DFT results

antiperovskite La3InO / PET-OMAD-S (machine-learned potential) / cell volume V 128.3 Å³ / number of atoms in the cell 5 / volume per atom 25.67 Å³
VMo2O8 (P-3m1) / rev-vdW-DF2 / cell volume V (11 atoms) 163.5 Å³
PtNiS4 (P-1) / r2SCAN+rVV10 / cell volume V 103.1 Å³ / number of formula units Z 1 / volume per atom 17.19 Å³
Mg2HfPbO6 (Amm2) / LDA / cell volume V 283.3 Å³ / number of formula units Z 2 / volume per atom 14.17 Å³
Y2FeSbO7 (Imma) / r2SCAN+U / cell volume V 536.8 Å³ / number of formula units Z 4
Hf2PdSi2 (C2/m) / SOGGA11 / cell volume V (Z = 4) 344.0 Å³ / volume per atom 17.20 Å³
Au5CoCu4Bi2 (Cm) / r2SCAN (remark: not the ground state) / cell volume V 419.0 Å³ / number of formula units Z 2
CsRb4SnP3 (P21/c) / r2SCAN+rVV10 / cell volume V (Z = 4) 1219 Å³
Ag8Ga2Sb (C2/m) / HSE06 / cell volume V (22 atoms) 398.5 Å³
Ca2GaSbO6 (P4/mmm) / r2SCAN / cell volume V 118.2 Å³ / number of formula units Z 1 / volume per atom 11.82 Å³
Li2ClBr (R-3m) / PBEsol / cell volume V (hexagonal axes) 219.8 Å³ / number of formula units Z 3
Ag7Al (Fm-3m) / AM05 / cell volume V 525.9 Å³ / number of atoms in the cell 32 / volume per atom 16.44 Å³
SrTiRu2Si2 (P4mm) / MACE-MPA-0 (machine-learned potential) / cell volume V 120.4 Å³ / number of formula units Z 1
beta-magnesium silicide / PET-MAD (a learned potential that was trained on r2SCAN), at its own relaxed structure and not DFT's / cell volume V (12 atoms) 253.7 Å³
Ti5MoAu2 (P-4m2) / HSE06 / cell volume V (8 atoms) 129.0 Å³
Co4NiCu (Cm) / EAM (force field) / cell volume V (Z = 2) 134.6 Å³ / volume per atom 11.21 Å³